Computed values

1. SrRh2GeAs (No. 107): r2SCAN meta-GGA enthalpy of formation -0.87 eV/atom
2. BaGdCuO2(BO3) (P4bm): r2SCAN meta-GGA volumetric mass density 6.70 g/cm3, ΔE vs. competing phases -3 meV/atom, energy of cohesion 6.09 eV/atom